Computed values

Calculations on the V(S) defect in ordered BeSe0.5S0.5 (I-42d) with r²SCAN with HSE06 band edges (remark: further charges may be stable) yield a ZPL position for hole capture by a center of charge +1 of 1.90 eV and a mean energy of the phonons coupled to hole capture by a centre of charge +1 of 47 meV.
Calculations on the N(O) defect in beta-CK2O3 (Wyckoff site 8f, x = 0.17, y = 0.4, z = 0.69, optimal growth conditions for forming this defect) with r²SCAN with HSE06 band edges yield a defect formation energy at the valence band maximum (q = 0) of 1.76 eV and a defect formation energy at the valence band maximum (q = -1) of 5.17 eV.
Calculations on Cu3GaV4O14 (P1) with r²SCAN+U yield a μ_0M_s of 0.081 T and a P(EF) of -100 %.
Calculations on cubic FOY (F-43m) with r2SCAN meta-GGA yield a mean on-site interatomic force constant (IFC) for Y of 224 N/m, a mean on-site interatomic force constant (IFC) for O of 155 N/m and a mean on-site interatomic force constant (IFC) for F of 133 N/m.
Calculations on F6O2PSb (P-1) with r²SCAN+rVV10 yield a formation enthalpy of -2.51 eV/atom.
Calculations on amorphous Co69Y24B7 alloy with r2SCAN meta-GGA (remark: a learned potential made the glass) yield a mass density of 6.862 g/cm3 and a ΔE_form of 0.002 eV/atom.
Calculations on Ca8P5Cl (I-4) with r²SCAN+SOC yield a VB spin splitting of 0.00 meV and a magnitude of the conduction-band spin splitting of 0.00 meV.
With r2SCAN meta-GGA, we obtain for the (001) surface plane of erbium zirconium antimonide (ErZrSb) (I4/mmm) (Er-terminated, with Sb beneath) an isotropic part of the surface stress tensor (positive for tension) of -0.8 N/m.
Calculations on Hf2Zr2CN3 (P3m1) with r2SCAN meta-GGA yield a mean atomic volume of 12.1 Å³/atom.
Calculations on barium gold tin antimonide (BaAu4SnSb2) (P4/mmm) with HSE06 hybrid DFT yield a calculated Eg (with SOC) of 0.00 eV.
Calculations on chromium titanium tantalum oxide (CrTiTaO6) (P42nm) with r²SCAN+U yield a root-mean-square displacement of Cr along one axis at 298 K of 0.054 Å, a root-mean-square displacement of Ti along one axis at 298 K of 0.077 Å, a root-mean-square displacement of Ta along one axis at 298 K of 0.068 Å and a root-mean-square displacement of O along one axis at 298 K of 0.069 Å.
Calculations on manganese zinc germanide (MnZnGe) (P4/nmm) with r2SCAN meta-GGA yield a mean atomic volume of 15.5 Å³/atom.
Calculations on hole-type charge carriers in chalcopyrite AgGaSe2 with r²SCAN+SOC (remark: The undoped crystal's own electrons and holes change the coefficient by 10 μV/K or more up to 10¹⁸ per cm³ at 900 K, and the second set's often at heavier doping and lower temperature too. Those values hang on the gap, and on giving electrons and holes the same relaxation time. r2SCAN usually makes a gap too narrow. HSE06 gives these bands a gap of 1.41 eV) yield a Seebeck coefficient α for a doping density of 1e+18/cm³ at 600 K of 602 μV K⁻¹, a Seebeck coefficient α for a doping density of 1e+19/cm³ at 600 K of 407 μV K⁻¹, a Seebeck coefficient α for a doping density of 1e+20/cm³ at 600 K of 235 μV K⁻¹ and a Seebeck coefficient α for a doping density of 1e+21/cm³ at 600 K of 112 μV K⁻¹.
Calculations on calcium indium hydride (Ca9In4H) (I4/m) with r2SCAN meta-GGA yield a bare Drude plasma energy of 1.84 eV, a lowest unscreened intraband plasma energy over electric-field directions of 1.57 eV, an energy of the lowest plasmon mode of 10.50 eV, a −ε′/ε″ (633 nm) of 0.45, a percentage of solar radiation absorbed by an opaque slab of 44 % and a visible light transmittance of a 10 nm film of 38 %.
Calculations on radium praseodymium indium selenide (Ra2PrInSe5) (Cmc21) with r²SCAN+rVV10 yield a mean atomic volume of 32.2 Å³/atom.
Calculations on strontium vanadium sulfide (SrVS3) (Cmc21) with r2SCAN meta-GGA yield an absorption length at 30.4 nm (TDDFT) of 59.1 nm, an absorption length at 58.4 nm (TDDFT) of 15.4 nm, a TDDFT reflectance at 30.4 nm of 0.35 % and a TDDFT reflectance at 58.4 nm of 5.5 %.
Calculations on intermetallic Ca3Ag2Al (P4/mmm) with r2SCAN meta-GGA yield a λ at the reflectance dip of 440 nm and a reflectance at the dip minimum of 46 %.
With TM, we obtain for Co substituting for Cu in La2Cu2O5 (Pbam) (1 in 8) (remark: doubtful: it includes the strain energy of another functional's geometry) a substitution energy of -0.67 eV.
Calculations on intermetallic Sr3Ir (Cmcm) with r²SCAN+rVV10 yield an ε1 at 633 nm of -1.8 and an imaginary permittivity ε″ at 633 nm of 13.
Calculations on nickel gallium phosphide (Ni5GaP) (P4/mmm) (with the lattice vectors of Pd5GaP) with PBEsol+DMFT yield a maximum long-time d-shell magnetic moment in the paramagnetic phase of 0.197 μ_B, a maximum short-time (τ = 0) d-shell moment of 1.031 μ_B and a m*/m_band of 1.763.
Calculations on AsCa2PS6 (R3) with rVV10 yield a unit-cell parameter a of 6.589 Å, a c-axis lattice parameter of 19.51 Å, a ρ of 2.570 g/cm3 and an average nearest-neighbor distance of 2.276 Å.
With r²SCAN with HSE06 band edges, we obtain for the N(O) defect in ordered Mg0.5Cd0.5O (Cm) (Wyckoff position 2a (0.31, 0, 0.46)) a number of unpaired electrons in the +1 charge state of 2, a number of unpaired electrons in the 0 charge state of 1 and a number of unpaired electrons in the -1 charge state of 0.00.
Calculations on gadolinium silver germanide (GdAgGe) (P-62m) with AM05 yield a spin moment per Gd atom of 6.94 μ_B.
With r²SCAN+rVV10, we obtain for P4/mbm Hf3Si2 (100)/R-3m Ba2NF (10-14) (remark: this method failed a lab check: work of separation) a work of separation of 1.52 J/m^2.
Calculations on ordered SnSe0.75S0.25 (Pm) (temperature: 600, bands: hse06, carriers: holes, doping: 19) with AMSET without the carriers' screening of phonons (r²SCAN's bands fitted to HSE06's, with spin-orbit coupling) yield a Fröhlich scattering fraction for holes in the impurity-free crystal at 600 K of 88 %, a hole POP scattering rate at 600 K (undoped crystal) of 103.9 per ps, a hole conductivity σp from AMSET (10¹⁹ holes/cm³, 600 K) of 46 S/cm and a p-type Seebeck coefficient S (10¹⁹ cm⁻³, 600 K, AMSET) of 343 μV K⁻¹.
Calculations on calcium magnesium germanide (CaMg3Ge2) (C2/m) with r2SCAN meta-GGA yield a formation enthalpy of -0.38 eV/atom.
Calculations on intermetallic CaTaVIr2 (I-4m2) with r2SCAN meta-GGA yield a calcium 3d density of states at the Fermi energy per eV per calcium atom of 0.39, a tantalum 5d density of states at the Fermi energy per eV per tantalum atom of 0.61, a vanadium 3d density of states at the Fermi energy per eV per vanadium atom of 1.24 and an iridium 5d density of states at the Fermi energy per eV per iridium atom of 0.21.
Calculations on Cs3NdAc2Te6 (C2/m) with r²SCAN+rVV10 yield a minimum Nd–Te interatomic distance of 3.22 Å, a minimum Ac–Te interatomic distance of 3.33 Å and a minimum Cs–Te interatomic distance of 3.80 Å.
With r2SCAN meta-GGA, we obtain for manganese aluminum chromium selenide (Mn2AlCr3Se8) (R-3m) a K/G of 2.43, a longitudinal sound velocity of 4.77 km/s, a sound velocity vT (shear mode) of 2.46 km/s, a Debye-averaged speed of sound of 2.75 km/s, a θ_Debye of 294 K and a κph,min of 0.69 W/(m·K).
With DFT-LDA, we obtain for C3H3N7O3 (P-1) a calculated Eg of 3.05 eV.
With r²SCAN with hybrid band edges, we obtain for an a-Y0.6Ga0.4O1.5/Ge stack (remark: a learned potential made the glass; this method failed its lab check) a conduction band discontinuity (Y0.6Ga0.4O1.5 relative to Ge) of 1.95 eV and a valence band discontinuity (hole barrier) of 2.913 eV.
Calculations on calcium ferrite-type NaO4Ti2 with r2SCAN meta-GGA yield a ρ of 4.16 g/cm3, an energy relative to competing phases of -22 meV/atom, an atomisation energy per atom of 6.14 eV/atom and a Fermi-level density of states of 0.28 per eV per atom.